Calculated properties

With PET-OMAD-S (machine-learned potential), we obtain for chalcopyrite CuBTe2 a volume of the conventional unit cell of 340.8 Å³ and a number of atoms in the cell of 16.
Calculations on Ca4Ir3RhAg2 in Cm with MACE-MPA-0 (machine-learned potential) yield a volume of the unit cell (20 atoms) of 437.0 Å³.
With EAM (force field), we obtain for TiTa2Mo in F-43m a cell volume V (Z = 4) of 273.7 Å³.
With r²SCAN, we obtain for HfZr2N4 in Pnma a unit cell volume (Z = 4) of 335.4 Å³ and a volume per atom of 11.98 Å³.